Calculated properties

Formula & Symmetry & System & Functional & Remark & Result \\
\hline
Ge$_{2}$HfO$_{6}$ & C2/c & Al substitutional on Hf & r²SCAN with HSE06 band edges & - & ZPL (e⁻ capture at q = 0) 4.42 eV; reorganization energy for electron capture by the q = 0 defect 1.41 eV; mean energy of the phonons coupled to electron capture by a center of charge 0 63 meV; lower bound to the Huang-Rhys S factor for electron capture at a centre in charge state 0 22.3; classical CC-diagram barrier to nonradiative electron trapping by a defect of charge 0 1.60 eV; emission maximum assuming radiative electron capture by a center of charge 0 3.01 eV \\
BMoNdO$_{6}$ & P2$_{1}$/c & - & hybrid DFT (HSE06) & 4f levels left out & calculated direct band gap 5.30 eV \\
mackinawite (FeS) & P4/nmm & - & r²SCAN+rVV10 & - & 11 component of the elastic stiffness tensor in Voigt notation 87.3 GPa; 12 component of the elastic stiffness tensor in Voigt notation 42.4 GPa; 13 component of the elastic stiffness tensor in Voigt notation 16.0 GPa; 33 component of the elastic stiffness tensor in Voigt notation 29.2 GPa; 44 component of the elastic stiffness tensor in Voigt notation 14.0 GPa; 66 component of the elastic stiffness tensor in Voigt notation 58.6 GPa \\
strontium scandium sulfide (SrSc$_{2}$S$_{4}$) & Pnma & at T = 300 K & DFT (r2SCAN) & - & lattice thermal conductivity along the a axis within a single 100 nm grain 1.9 W/(m·K); b-axis lattice thermal conductivity of a single 100 nm grain 4.6 W/(m·K); c-axis lattice thermal conductivity of a single 100 nm grain 1.9 W/(m·K) \\